DFT results

Formula	Space group	Theory	Result
Li2Cr(PO4)2	Cc, #9	HSE06	calculated direct band gap 1.89 eV
Zr6RhZn	R-3	r2SCAN	Im ε_inter at ħω = 0.5 eV 94; Im ε_inter at ħω = 0.75 eV 71; Im ε_inter at ħω = 1 eV 48; Im ε_inter at ħω = 1.25 eV 42; Im ε_inter at ħω = 1.5 eV 37; Im ε_inter at ħω = 2 eV 27